{"compound": "F1 O4 V1 Zr1", "space_group": "C2/m", "system": "CB electrons", "method": "HSE06 + SOC", "max. power factor/τ (T = 300 K) [×10¹⁰ W/(m K² s)]": 5.8, "max. power factor/τ (T = 600 K) [×10¹⁰ W/(m K² s)]": 15, "max. power factor/τ (T = 900 K) [×10¹⁰ W/(m K² s)]": 21}